Calculated properties

* Ca2Ti3O8 (No. 12): Boltzmann equation in r2SCAN+U+rVV10 relative contribution of phonon coherences to the lattice thermal conductivity at room temperature (BTE, r2SCAN+U) 12.51 %, minimum over directions of the lattice thermal conductivity κ_l at room temperature from Boltzmann transport using r2SCAN with a Hubbard U correction 4.75 W/mK, lattice thermal conductivity anisotropy κ_max/κ_min at room temperature (r2SCAN+U, BTE) 1.28, mean relative phonon linewidth at room temperature (BTE, r2SCAN+U) 4.24 %, average κ_L at room temperature (r2SCAN+U+vdW) 5.3 W/mK
* MgGe3Br8 (No. 166): hybrid DFT (HSE06) calculated lowest direct bandgap 3.35 eV, calculated E_g (with SOC) 3.21 eV